Computed values

Task: estimate the r²SCAN+rVV10 result for La8P3NSe4 (space group R-3m).
Answer: D(EF) 0.36 per eV per atom

Task: estimate the r2SCAN result for ScZr9Al2 (space group P4/mmm, #123).
Answer: D(EF) 1.04 per eV per atom

Q: What does r2SCAN give for SrYPt2Zn2 (space group P-3m1, #164)?
A: The D(EF) is 0.69 per eV per atom.

Task: estimate the r2SCAN result for Ce8Re13B12 (space group R-3m, #166).
Answer: D(EF) 0.86 per eV per atom